First-principles data

We ran r2SCAN with spin–orbit coupling on BaCuSeF (P4/nmm) and found that its intrinsic Seebeck coefficient at 900 K with DOS scattering is -912 μV K⁻¹.